First-principles data

[hybrid DFT (HSE06)] RbTl2TaCl8 (No. 10): calculated min. direct gap = 2.33 eV, calculated E_g (with SOC) = 2.25 eV, calculated direct gap E_g,dir with spin-orbit coupling included = 2.29 eV
[DFT (r2SCAN)] Cu5Si2S7 (C2): formation energy = -0.6 eV/atom
[r2SCAN+U+rVV10] Cs3CoBr5 (No. 62): calculated density = 4.14 g/cc, E_hull (compound itself excluded from the hull) = 0 meV per atom
[r2SCAN with HSE06 band edges] AgScSe2 (No. 164), antisite Sc on the Ag sublattice (Sc_Ag), in the growth that favours it most (remark: further charges may be stable): defect formation energy with E_F halfway between the VBM and CBM = 1.41 eV
[DFT (r2SCAN)] LaRh(BO3)2 (R-3): average Bader volume per La atom = 18.5 Å^3, average Bader volume per Rh atom = 11.8 Å^3, average Bader volume per B atom = 1.6 Å^3, average Bader volume per O atom = 13.3 Å^3
[DFT (r2SCAN)] HfNb3 (No. 63): optical absorption per unit volume of a small spherical particle in water between 400 and 700 nm = 16 μm²/μm³, optical absorption per unit volume of a small spherical particle in water between 700 and 1350 nm = 3.1 μm²/μm³
[DFT (r2SCAN)] amorphous cobalt-zirconium-tantalum-iron (63 at.% Co, 14 at.% Zr, 12 at.% Ta and 11 at.% Fe) (remark: a learned potential made the glass; some cells are partly ordered): harmonic heat capacity at 100 K = 0.195 J/g·K, harmonic heat capacity at 150 K = 0.251 J/g·K, harmonic heat capacity at 200 K = 0.278 J/g·K, harmonic heat capacity at 250 K = 0.292 J/g·K, harmonic heat capacity at 300 K = 0.300 J/g·K, harmonic heat capacity at 400 K = 0.308 J/g·K
[DFT (r2SCAN)] YRh4Zn8 (No. 139): shortest Rh–Zn bond length = 2.54 Å, shortest Y–Zn bond length = 2.87 Å
[DFT (r2SCAN)] Mg8PdGa2 (C2/m) (remark: metallic, and in good metals electrons carry most of the heat): B/G = 1.88, longitudinal wave speed c_L = 5.10 km s⁻¹, v_t = 2.84 km s⁻¹, mean sound velocity v_m = 3.16 km s⁻¹, Debye temperature = 349 K, minimum lattice contribution to the thermal conductivity = 0.82 W m⁻¹ K⁻¹
[PBEsol+DMFT] Nb2V2C3N (No. 166): calculated energy band gap = 0.0 eV
[DFT (r2SCAN)] Sr8Ag3Au2 (No. 65): Sr 4d partial density of states at the Fermi level per eV per Sr atom = 0.97, Ag 4d partial density of states at the Fermi level per eV per Ag atom = 0.028, Au 5d partial density of states at the Fermi level per eV per Au atom = 0.039
[hybrid DFT (HSE06)] Ru5Ir (No. 38), on the lattice of Fe5Ir: calculated energy band gap = 0.0 eV
[hybrid DFT (HSE06)] NaTbS2 (No. 166), holes: S (600 K, doping 1e+18 cm⁻³) = 720 μV K⁻¹, S (600 K, doping 1e+19 cm⁻³) = 522 μV K⁻¹, S (600 K, doping 1e+20 cm⁻³) = 328 μV K⁻¹, S (600 K, doping 1e+21 cm⁻³) = 150 μV K⁻¹
[DFT (r2SCAN)] Ta2C (Pbcn): magnetic moment = 0.0 μ_B/atom
[r2SCAN+U] Ba4YPu3O12 (P-1): onset of opposite-spin states below the top of the valence band = 0.08 eV, E_CBM(opposite spin) − E_CBM = 0.42 eV
[r2SCAN+rVV10] Rb2YGaCl6 (No. 148): magnitude of C_Q(Cl) = 8.16 MHz, maximum chlorine nuclear quadrupole resonance (NQR) frequency = 4.10 MHz
[DFT (r2SCAN)] Fr6Be8O11 (No. 2): shortest Be–O bond length = 1.50 Å, shortest Fr–O bond length = 2.88 Å
[r2SCAN + SOC] FeAsSe (No. 14) (remark: The undoped crystal's own electrons and holes change the coefficient by 10 μV/K or more up to 10¹⁹ per cm³ at 600 K and up to 10²⁰ at 900 K, and the second set's often at heavier doping and lower temperature too. Those values, of which some even have their sign reversed, hang on the gap, and on giving electrons and holes the same relaxation time. r2SCAN usually makes a gap too narrow): intrinsic carrier density at 300 K = 3.2e+15 per cm³, intrinsic carrier density at 600 K = 2.6e+18 per cm³, intrinsic carrier density at 900 K = 3.4e+19 per cm³
[hybrid DFT (HSE06)] C13H14N2O2S (No. 4): calculated min. direct gap = 4.23 eV, calculated E_g (with SOC) = 4.19 eV
[r2SCAN+U] NaCuPd2F8 (No. 12): Bader partial charge averaged over Na sites = 0.91 e, Bader partial charge averaged over Cu sites = 1.47 e, Bader partial charge averaged over Pd sites = 1.42 e, Bader partial charge averaged over F sites = -0.65 e
[r2SCAN+rVV10] CoPd5Se12 (C2/m): shortest Co–Se bond length = 2.38 Å, shortest Pd–Se bond length = 2.50 Å
[DFT (r2SCAN)] chalcopyrite zinc silicon diarsenide: rms displacement of Si along one axis at 0 K = 4.8 pm, rms displacement of Si along one axis at 300 K = 8.2 pm, rms displacement of Zn along one axis at 0 K = 4.7 pm, rms displacement of Zn along one axis at 300 K = 10.1 pm, rms displacement of As along one axis at 0 K = 4.0 pm, rms displacement of As along one axis at 300 K = 8.3 pm
[r2SCAN+rVV10] P6_3/mcm Y5Si3(0001) on top of R-3m KLaS2(0001): minimum atom–atom distance between film and substrate = 2.74 Å, interfacial dipole = 2.42 eV
[DFT (r2SCAN)] Ag2SnSb (No. 12): ρλ product along the least favorable axis = 22.8 ×10⁻¹⁶ Ω m²
[DFT (r2SCAN)] MgGa2 on top of 6H-SiC(0001): interfacial energy γ = 1.38 J/m^2
[r2SCAN+rVV10] P-4m2 InGaSb2(100) [zincblende (110)] on top of P4/ncc Sr3SiO5(101): ideal work of separation (W_sep) = 0.76 J/m^2, minimum atom–atom distance between film and substrate = 2.12 Å, interfacial dipole = 1.46 eV
[DFT (r2SCAN)] SrCu4Ag (No. 216): unscreened Drude plasma frequency ħω_p = 4.59 eV, ħω of the lowest plasmon = 9.40 eV, plasmonic FOM (−Re ε/Im ε) at 633 nm = 0.54, solar-weighted absorptance of an optically thick sample = 34 %, visible light transmittance of a 10 nm film = 33 %, mean imaginary part of the interband dielectric function from 800 to 2500 nm = 36
[hybrid DFT (HSE06)] Pd5Ag (No. 12): formation energy = 0.0 eV/atom
[DFT (r2SCAN)] KPt4B4 (No. 87): formation energy = -0.3 eV/atom
[DFT-PBEsol] La4O (No. 221), -2.4% biaxial strain in the (110) plane, other dimensions held: lowest zone-center optical phonon frequency (negative if imaginary) = 75.64 cm^-1
[DFT (r2SCAN)] V5Ge3B (No. 193): maximum atomic magnetic moment μ_max = 0.69 μB, saturation magnetization = 0.00 T, absolute value of the spin polarization at E_F = 0.00 %, min(E_non-FM) − E_FM = -4 meV per magnetic atom
[DFT (r2SCAN)] Sc4InS2 (Cmcm): mean imaginary part of the interband dielectric function from 800 to 2500 nm = 26